BiFeO3 (P4mm) | rev-vdW-DF2 | cell volume V 65.53 Å³ | number of atoms in the cell 5
monoclinic NbO$_{12}$WY$_5$ (No. 5) | r²SCAN | cell volume V (Z = 2) 506.5 Å³
CrB-type titanium monoboride | PBEsol | cell volume V (8 atoms) 83.17 Å³
tetragonal NPuTe (No. 129) | LDA | cell volume V 107.6 Å³ | number of atoms in the cell 6
AgLiCdSiSe2S2 (P1) | r²SCAN | cell volume V 183.5 Å³ | number of atoms in the cell 8
monoclinic O$_{14}$PbSrTi$_6$ (No. 6) | r²SCAN | cell volume V (22 atoms) 269.1 Å³
orthorhombic Ag$_2$GaInTe$_4$ (No. 39) | SevenNet-l3i5 (machine-learned potential) | cell volume V (32 atoms) 1074 Å³ | volume per atom 33.57 Å³
cubic K$_3$VS$_4$ (potassium tetrathiovanadate(V)) (No. 217) | r2SCAN+rVV10 | cell volume V 433.1 Å³ | number of formula units Z 2 | volume per atom 27.07 Å³
monoclinic Ni$_2$PuRb$_2$S$_4$ (No. 12) | r²SCAN | cell volume V (18 atoms) 421.2 Å³ | volume per atom 23.40 Å³
orthorhombic Ga$_5$Pb$_3$ (No. 21) | PET-MAD-S 1.6 (machine-learned potential) | cell volume V (Z = 2) 384.5 Å³
orthorhombic CuF$_6$HgRb (No. 66) | r²SCAN | cell volume V 579.6 Å³ | number of formula units Z 4
scheelite-type zirconium orthosilicate | HSE06 | cell volume V (Z = 4) 234.5 Å³ | volume per atom 9.770 Å³
Fe3Co4Al (Im-3m) | r²SCAN | cell volume V 182.9 Å³ | number of formula units Z 2 | volume per atom 11.43 Å³
orthorhombic Cu$_3$Hf$_2$Pt$_3$ (No. 47) | r²SCAN | cell volume V 121.8 Å³ | number of atoms in the cell 8
PbZn3TeSe3 (Pm) | r²SCAN | cell volume V 215.8 Å³ | number of atoms in the cell 8
rhombohedral Ga$_2$N$_4$W (No. 148) | r2SCAN+rVV10 | cell volume V (hexagonal axes) 1716 Å³ | number of atoms in the cell 126
monoclinic AgMnO$_6$Pt (No. 15) | r²SCAN | cell volume V (Z = 4) 399.6 Å³
InGaO3 (Pcca) | MACE-MPA-0+D3(BJ) (machine-learned potential) | cell volume V (Z = 4) 247.1 Å³
AlN (aluminium nitride) | PET-OMAD-S (machine-learned potential) | cell volume V 41.86 Å³ | number of formula units Z 2
GaAl5As6 (Pmm2) | PET-OMAD-S (machine-learned potential) | cell volume V (Z = 1) 274.5 Å³
tetragonal BaFeLa$_2$S$_5$ (No. 140) | r²SCAN | cell volume V (Z = 4) 867.2 Å³
orthorhombic CrB$_4$ (chromium tetraboride) (No. 58) | OFR2 | cell volume V (Z = 2) 73.44 Å³ | volume per atom 7.344 Å³
monoclinic Ag$_2$CdSSe$_3$Si (No. 8) | r²SCAN | cell volume V (16 atoms) 396.5 Å³
tetragonal Cu$_2$O$_2$S$_2$ScY (No. 99) | PBEsol | cell volume V (Z = 1) 111.4 Å³ | volume per atom 13.93 Å³